DFT results

Formula  Space group  Method  Result
SrLaPt2Ge4  Amm2  r²SCAN  electronic density of states N(EF) with SO coupling 0.38 per eV per atom
Mg2Ge2Sb3P  C2  HSE06  calculated bandgap energy 1.2 eV